{"formula": "LaAlGe", "sg": "I41md", "xc": "LAK", "DOS near EF (about ±0.4 eV) [states/eV per atom]": 0.247}
{"formula": "MnFePt₁₄", "sg": "#38", "xc": "r²SCAN", "volume per atom [Å³ per atom]": 15.1}
{"formula": "RbAg₂Cl₃", "sg": "#71", "case": "(100) facet, 8.5 Å film", "xc": "HSE", "surface IP [eV]": 6.25}
{"formula": "gittinsite (CaZrSi₂O₇)", "case": "La substituting for Ca, in the growth that favours it most", "xc": "r2SCAN with HSE06 band edges", "remark": "further charges may be stable", "formation energy (EF = Eg/2) [eV]": -0.64}
{"formula": "Ti₄Ru₃Cu", "sg": "#47", "xc": "r²SCAN", "3d-projected local density of states at the Fermi level per eV per titanium atom": 0.76, "4d-projected local density of states at the Fermi level per eV per ruthenium atom": 0.18, "3d-projected local density of states at the Fermi level per eV per copper atom": 0.33}
{"formula": "CuAu (101)/Sn-terminated orthorhombic perovskite-structured SrSnO₃ (010) stack", "xc": "r2SCAN+rVV10 with HSE06 band edges", "n-SBH [eV]": 1.15}
{"formula": "Ca2Zn4Ga3Al", "sg": "P-4m2", "xc": "r²SCAN", "modulus of elasticity in shear [GPa]": 36.4, "Young's modulus of elasticity [GPa]": 92.4, "Poisson's ratio ν": 0.27, "density [g/cm3]": 5.11, "incompressibility K [GPa]": 65.6, "universal elastic anisotropy (AU)": 0.47}
{"formula": "NaHfO(AsO₄)", "sg": "#15", "xc": "r²SCAN", "main component Vzz of the EFG tensor at Na [×10²¹ V/m²]": -1.62, "Na-site field-gradient asymmetry parameter": 0.76, "magnitude of the Na quadrupole coupling constant [MHz]": 4.08, "highest Na NQR frequency [MHz]": 2.22, "main component Vzz of the EFG tensor at Hf [×10²¹ V/m²]": -49.5, "Hf-site field-gradient asymmetry parameter": 0.18}
{"formula": "Sr₂CaAu", "sg": "#62", "case": "(001) facet, 10.7 Å film", "xc": "r2SCAN+D3(BJ)", "DOS near EF (about ±0.2 eV) [states/eV per atom]": 0.895}
{"formula": "CaGeN₂", "sg": "#33", "xc": "r²SCAN", "formation energy [eV/atom]": -0.79}
{"formula": "HgBe₂S₂Te", "sg": "#156", "xc": "HSE", "DOS near EF (about ±0.4 eV) [states/eV per atom]": 0.199}
{"formula": "Zn2Ga2Al3", "sg": "C2/m", "case": "(100) surface, 11.4 Å film", "xc": "HSE", "computed band gap [eV]": 0.00}